Simulation summary

DFT (PBEsol) run on Zr2AuCd (P4mm, tetragonal) finished: Debye temperature ΘD from the average sound velocity = 258.4 K
PET-OMat-S+D3(BJ) (machine-learned potential) run on MgZn2SSe2 (Cmc21) finished: Debye temperature ΘD from the average sound velocity = 277.1 K
DFT (PBEsol) run on K3InBr4 (I4/mmm, tetragonal) finished: Debye temperature ΘD from the average sound velocity = 155.3 K
DFT (PBEsol) run on BaLaTe2 (R-3m, rhombohedral) finished: Debye temperature ΘD from the average sound velocity = 195.3 K
DFT (PBEsol) run on Zr4CN3 (P2/m) finished: Debye temperature ΘD from the average sound velocity = 670.0 K
DFT (PBEsol) run on NbRh2Zn (P4/mmm) finished: Debye temperature ΘD from the average sound velocity = 351.8 K
BEEF-vdW run on LuTaSe4 (P2/c) finished: Debye temperature ΘD from the average sound velocity = 176.9 K
DFT (PBEsol) run on BeAg2GeS4 (I-4, tetragonal) finished: Debye temperature ΘD from the average sound velocity = 285.8 K